Formula & Space group & Method & Result \\
\hline
HfTaO3(BO3) & P21 & PBE & cell volume 214.2 Å³; number of formula units Z 2 \\
3R β-indium(III) selenide & - & vdW-DF & cell volume (hexagonal axes, Z = 3) 432.2 Å³ \\
Sr$_2$CuO$_2$I & Pmmn & r2SCAN+rVV10 & cell volume (Z = 2) 299.6 Å³; volume per atom 24.97 Å³ \\
Si$_4$Ge$_3$Sn & Cm & GFN1-xTB (tight binding) & cell volume 391.0 Å³; number of formula units Z 2 \\
zirconium tungstate & P$\bar{3}$1c & r2SCAN & cell volume 1057 Å³; number of formula units Z 6 \\
Nb$_6$PtAl & Pm$\bar{3}$ & r2SCAN & cell volume (Z = 1) 138.6 Å³ \\
WMo2Si6 & C222 & PBE & cell volume (18 atoms) 244.4 Å³; volume per atom 13.58 Å³ \\
lanthanum tantalate & P2/c & MS1 & cell volume (12 atoms) 166.6 Å³ \\
dithallium tritelluride & Cc & vdW-DF2 & cell volume 841.2 Å³; number of atoms in the cell 20 \\
Rb$_2$NaCrOF$_5$ & Fmm2 & r2SCAN+U & cell volume 588.8 Å³; number of formula units Z 4 \\
Cr$_3$MoO$_6$ & R3 & r2SCAN+U & cell volume (hexagonal axes, Z = 3) 308.1 Å³ \\
SrBaMn$_2$O$_5$ & Pmmm & MACE-MPA-0 (machine-learned potential) & cell volume 126.4 Å³; number of atoms in the cell 9; volume per atom 14.05 Å³ \\
LaAlGe & I41md & r2SCAN+rVV10 & cell volume (Z = 4) 280.2 Å³; volume per atom 23.35 Å³ \\
Tl2EuP2S7 & P-1 & r2SCAN+rVV10 & cell volume (24 atoms) 594.5 Å³; volume per atom 24.77 Å³ \\
Mo$_3$GeSi$_5$ & I4mm & SevenNet-l3i5 (machine-learned potential) & cell volume (18 atoms) 251.8 Å³ \\
CsLiS & P-6m2 & r2SCAN & cell volume 82.93 Å³; number of atoms in the cell 3 \\